Simulation summary

tin(II) chloride (C2/m)
functional: r2SCAN+rVV10
volume of the conventional unit cell (Z = 6): 486.6 Å³
volume per atom: 27.03 Å³

Ni$_{3}$Ti$_{3}$GeSi$_{2}$ (P$\bar{6}$2m)
functional: DFT (PBEsol)
unit cell volume (9 atoms): 117.5 Å³

cesium chloride (P6$_{3}$/mmc)
functional: HSE06 hybrid DFT
volume of the unit cell (Z = 2): 174.3 Å³

Al$_{3}$Ga$_{4}$NP$_{6}$ (R3m)
functional: DFT (PBEsol)
cell volume V (hexagonal axes, 42 atoms): 789.6 Å³
volume per atom: 18.80 Å³

Cu$_{3}$Hg$_{2}$Ag (P$\bar{3}$m1)
functional: r2SCAN meta-GGA
cell volume V: 92.99 Å³
number of atoms in the cell: 6
volume per atom: 15.50 Å³

demicheleite-(Cl) (bismuth sulfide chloride) (Pnma)
functional: r2SCAN+D4
conventional cell volume (12 atoms): 311.4 Å³
volume per atom: 25.95 Å³

InHg$_{2}$LiS$_{4}$ (Pmn2$_{1}$)
functional: HSE06 hybrid DFT
unit cell volume: 390.0 Å³
number of formula units Z: 2

ordered W$_{0.5}$Mo$_{0.5}$O$_{3}$ (P4mm)
functional: PET-OMat-S (machine-learned potential)
cell volume V (8 atoms): 114.4 Å³

W$_{31}$N$_{48}$ (Amm2)
functional: r2SCAN meta-GGA
unit cell volume: 1727 Å³
number of formula units Z: 2

TcPm$_{6}$O$_{12}$ (R$\bar{3}$)
functional: r2SCAN meta-GGA
unit-cell volume (hexagonal axes): 842.5 Å³
number of atoms in the cell: 57
volume per atom: 14.78 Å³

Hg$_{2}$MgTe$_{3}$ (I$\bar{4}$m2)
functional: SevenNet-l3i5 (machine-learned potential)
unit cell volume (Z = 2): 436.0 Å³

ScB$_{3}$H$_{12}$ (Fm$\bar{3}$c)
functional: r2SCANh
cell volume V (128 atoms): 1128 Å³